Simulation summary

formula, space group, theory, result
hexagonal Sc4GaSiN2, #187, DFT-r2SCAN, energy above the hull (EAH) 137 meV per atom; E_coh per atom 5.50 eV/atom; electronic density of states at the Fermi level N(EF) 0.41 per eV per atom; unrenormalized Sommerfeld coefficient γ0 7.68 mJ/(mol K²); mass per unit volume 4.13 g/cm3
Zr3Au2Ga4, C2/m, DFT-r2SCAN, energy above the hull (EAH) 46 meV per atom; E_coh per atom 4.54 eV/atom; electronic density of states at the Fermi level N(EF) 0.44 per eV per atom; unrenormalized Sommerfeld coefficient γ0 9.36 mJ/(mol K²); mass per unit volume 9.67 g/cm3; formation energy with SOC -0.640 eV/atom
tetragonal Co-Ni-Al compound Co4NiAl5, #123, DFT-r2SCAN, energy above the hull (EAH) 4 meV per atom; E_coh per atom 4.72 eV/atom; electronic density of states at the Fermi level N(EF) 0.30 per eV per atom; unrenormalized Sommerfeld coefficient γ0 7.0 mJ/(mol K²); mass per unit volume 6.22 g/cm3
tetragonal Sc-Mg-Au compound Sc2MgAu3, #123, DFT-r2SCAN, energy above the hull (EAH) 24 meV per atom; E_coh per atom 4.12 eV/atom; electronic density of states at the Fermi level N(EF) 0.59 per eV per atom; unrenormalized Sommerfeld coefficient γ0 8.34 mJ/(mol K²); mass per unit volume 10.36 g/cm3; formation energy with SOC -0.809 eV/atom